r2SCAN+U predicts that Cs3NiO2(O2)2 (P-1) has a unit-cell volume of 452.6 Å³ and a number of atoms in the cell of 20.
PBE gives fcc iridium a unit-cell volume of 58.10 Å³ and a number of atoms in the cell of 4.
HSE06 predicts that GeSiCSn (P3m1) has a unit-cell volume of 73.48 Å³ and a number of atoms in the cell of 4.
PBEsol gives LuAl₂GaN₄ (Cmmm) a unit-cell volume of 159.3 Å³ and a number of formula units Z of 2.
r2SCAN gives ZrAuZn (P-6m2) a unit-cell volume of 53.01 Å³ and a number of formula units Z of 1.
PBEsol predicts that Sc8C4Sb2AsP (Imm2) has a unit-cell volume of 529.8 Å³, a number of atoms in the cell of 32 and a volume per atom of 16.56 Å³.
r2SCAN predicts that Ti₂NbGe (P2₁/m) has a unit-cell volume of 130.6 Å³ and a number of formula units Z of 2.
GFN1-xTB (tight binding) gives ZrPtSe4 (P-3m1) (remark: doubtful: it relaxed to a cell whose proportions differ from the given one's by over 8%) a unit-cell volume of 255.0 Å³ and a number of formula units Z of 2.
rVV10 predicts that Be₂SeS (Imma) has a unit-cell volume (16 atoms) of 281.2 Å³.
PET-OMat-S (machine-learned potential) gives TaHfN₂ (P4/mmm) a unit-cell volume of 44.78 Å³ and a number of formula units Z of 1.
PBEsol predicts that Ga₃AlP₃Sb (Cm) has a unit-cell volume of 353.3 Å³, a number of formula units Z of 2 and a volume per atom of 22.08 Å³.
PBEsol predicts that Rb₃BiSe₄ (I4̄3m) has a unit-cell volume (16 atoms) of 559.0 Å³.